Simulation summary

CaRh2Si in P63/mmc | r2SCAN | energy above the convex hull 0.0 meV per atom | E_coh per atom 5.27 eV/atom | electronic density of states at the Fermi level N(E_F) 0.48 per eV per atom | band value of the electronic specific heat coefficient 4.52 mJ/(mol K²) | crystallographic density D_x 6.82 g/cc
Ni5Pt4 in C2/m | r2SCAN | energy above the convex hull 31 meV per atom | E_coh per atom 5.20 eV/atom | electronic density of states at the Fermi level N(E_F) 1.05 per eV per atom | band value of the electronic specific heat coefficient 22.14 mJ/(mol K²) | crystallographic density D_x 15.35 g/cc | formation energy with SOC -0.087 eV/atom
NaNd2OsO6 in P2_1/c | r2SCAN | vibrational entropy at 50 K 18 J/(mol K) | vibrational entropy at 100 K 60 J/(mol K) | vibrational entropy at 200 K 146 J/(mol K) | vibrational entropy at 298 K 219 J/(mol K) | vibrational entropy at 600 K 372 J/(mol K) | vibrational entropy at 1000 K 495 J/(mol K)
V6GaSi in Pm-3 | r2SCAN | energy above the convex hull 27 meV per atom | E_coh per atom 4.81 eV/atom | electronic density of states at the Fermi level N(E_F) 1.01 per eV per atom | band value of the electronic specific heat coefficient 19.04 mJ/(mol K²) | crystallographic density D_x 6.39 g/cc
TiSn3SSe7 in Pm | PBEsol+DMFT | electronic specific heat coefficient C_el/T 6.19 mJ/(mol K²)
LaPt2Zn9 in I41/amd | r2SCAN | energy above the convex hull 0.0 meV per atom | E_coh per atom 2.87 eV/atom | electronic density of states at the Fermi level N(E_F) 0.46 per eV per atom | band value of the electronic specific heat coefficient 13.0 mJ/(mol K²) | crystallographic density D_x 9.63 g/cc | formation energy with SOC -0.483 eV/atom
Nd2WO6 in P212121 | r2SCAN | constant-volume heat capacity (Cv, 50 K) 35.1 J/(mol K) | constant-volume heat capacity (Cv, 100 K) 80.1 J/(mol K) | constant-volume heat capacity (Cv, 200 K) 141.3 J/(mol K) | constant-volume heat capacity (Cv, 298 K) 174.6 J/(mol K) | constant-volume heat capacity (Cv, 600 K) 208.8 J/(mol K) | constant-volume heat capacity (Cv, 1000 K) 218.7 J/(mol K)
Mg3Zn4Ga4 in Immm | r2SCAN | energy above the convex hull 54 meV per atom | E_coh per atom 2.11 eV/atom | electronic density of states at the Fermi level N(E_F) 0.25 per eV per atom | band value of the electronic specific heat coefficient 6.6 mJ/(mol K²) | crystallographic density D_x 5.35 g/cc
Heusler Mn2VAl | PBEsol+DMFT | electronic specific heat coefficient C_el/T 25.376 mJ/(mol K²)
CrV2CN2 in Fmmm, +0.5% biaxial strain in the (001) plane | PBEsol+DMFT | electronic specific heat coefficient C_el/T 20.928 mJ/(mol K²)
WBrCl3 in P-1 | r2SCAN+U+rVV10 | constant-volume heat capacity (Cv, 50 K) 43.0 J/(mol K) | constant-volume heat capacity (Cv, 100 K) 79.0 J/(mol K) | constant-volume heat capacity (Cv, 200 K) 107.5 J/(mol K) | constant-volume heat capacity (Cv, 298 K) 116.0 J/(mol K) | constant-volume heat capacity (Cv, 600 K) 122.5 J/(mol K) | constant-volume heat capacity (Cv, 1000 K) 124.0 J/(mol K)
PtInGa3 in P2_1/m | r2SCAN | energy above the convex hull 65 meV per atom | E_coh per atom 3.64 eV/atom | electronic density of states at the Fermi level N(E_F) 0.27 per eV per atom | band value of the electronic specific heat coefficient 3.25 mJ/(mol K²) | crystallographic density D_x 9.42 g/cc | formation energy with SOC -0.310 eV/atom
YCu3Pt4O12 in Im-3 | r2SCAN | energy above the convex hull 101 meV per atom | E_coh per atom 4.64 eV/atom | electronic density of states at the Fermi level N(E_F) 0.27 per eV per atom | band value of the electronic specific heat coefficient 13.0 mJ/(mol K²) | crystallographic density D_x 9.69 g/cc | formation energy with SOC -1.028 eV/atom
ZnZrTe2 in Amm2 | r2SCAN | energy above the convex hull 102 meV per atom | E_coh per atom 3.65 eV/atom | electronic density of states at the Fermi level N(E_F) 0.13 per eV per atom | band value of the electronic specific heat coefficient 1.24 mJ/(mol K²) | crystallographic density D_x 7.13 g/cc | formation energy with SOC -0.718 eV/atom
hexagonal Laves phase MoBe2 | r2SCAN | vibrational entropy at 50 K 0.9 J/(mol K) | vibrational entropy at 100 K 6.3 J/(mol K) | vibrational entropy at 200 K 24.3 J/(mol K) | vibrational entropy at 298 K 42.6 J/(mol K) | vibrational entropy at 600 K 85.8 J/(mol K) | vibrational entropy at 1000 K 122.1 J/(mol K)
YTiC2 in P6_3/mmc | r2SCAN | energy above the convex hull 68 meV per atom | E_coh per atom 6.66 eV/atom | electronic density of states at the Fermi level N(E_F) 0.33 per eV per atom | band value of the electronic specific heat coefficient 3.08 mJ/(mol K²) | crystallographic density D_x 5.17 g/cc